According to r2SCAN+rVV10 with HSE06 band edges, a hexagonal Zr5Al3C(10-10)/tetragonal SnO(001) stack (remark: this method failed a lab check: a barrier's change between two metals on one substrate) has a φ_Bn of -0.0528 eV and a φ_Bp of 0.295 eV. According to r2SCAN+rVV10 with HSE06 band edges, 1L-PtSe2/CoSi2(110) (remark: this method failed a lab check: a barrier's change between two contacts, against spectra) has a φ_Bn of 0.954 eV and a φ_Bp of 0.787 eV.